trigonal LiTlSrF6 (P312)
functional: HSE06
calculated bandgap energy: 5.67 eV

rhombohedral RbScTe2 (R3m)
functional: PBEsol
atomic volume: 32.9 Å3/atom